DFT results

[AMSET (on r²SCAN's bands)] monoclinic CrPbO4 (P2_1/c), light: 405, lifetime: 1, gap: G0W0, bands: semilocal: μe in the photovoltaic cell = 5.7 cm2/V·s, μp in the cell = 5.0 cm2/V·s